## Tl₂NaRbBr₈ (I4̄, No. 82)
r2SCAN+rVV10 results
average volume of rubidium atoms by Bader partitioning: 26.7 Å³
average volume of sodium atoms by Bader partitioning: 10.9 Å³
average volume of thallium atoms by Bader partitioning: 22.4 Å³
average volume of bromine atoms by Bader partitioning: 39.8 Å³

## SnCuPd₁₄ (Amm2, No. 38)
r2SCAN meta-GGA results
n(Sn 5p) per atom summed over filled states: 2.5
E_F-referenced center of mass of the occupied Sn 5p partial DOS: -4.35 eV

## ZnAu₂S₄O₁₆ (Fdd2, No. 43)
r2SCAN shifted to the HSE06 gap results
n(0): 1.87
electronic contribution to the dielectric constant: 3.49
index of refraction at 589 nm: 1.94
Δn (long-wavelength limit): 0.274
refractive-index anisotropy at 589 nm: 0.348
Abbe value: 14

## Al₄Fe₈Y (I4/mmm, No. 139)
r2SCAN meta-GGA results
remark: metallic, and in good metals electrons carry most of the heat
bulk modulus divided by modulus of rigidity: 1.87
longitudinal sound velocity: 5.93 km s⁻¹
transverse sound velocity: 3.32 km s⁻¹
Debye sound velocity v_D: 3.69 km s⁻¹
Debye temperature T_D: 456 K
κ_min: 1.2 W m-1 K-1

## Pt₆PdMg₅ (Immm, No. 71)
r2SCAN meta-GGA results
absorptive part of the interband relative permittivity at 3 eV: 10
absorptive part of the interband relative permittivity at 5 eV: 6.0

## Rh₄Ni₃ (Immm, No. 71)
r2SCAN with spin–orbit coupling results
magnetization due to electron spin: 0.80 T

## InLaGeS₄ (P2₁, No. 4)
r2SCAN+rVV10 results
electron mass parallel to the b-axis: 0.72 mₑ
conduction-band effective mass at 16° from the a axis: 0.86 mₑ
conduction-band effective mass at 16° from the normal to the (001) plane: 1.6 mₑ

## LiPr2OsO6 (P21/c)
r2SCAN shifted to the HSE06 gap results
remark: 4f levels left out
theoretical absorption onset energy minus bandgap: 0.31 eV
direct absorption edge (α = 10 μm⁻¹): 2.89 eV
589 nm absorption coefficient due to k-conserving transitions: 0.00 per μm
ideal solar cell efficiency for a 0.5 μm thick absorber with direct absorption only: 7.5 %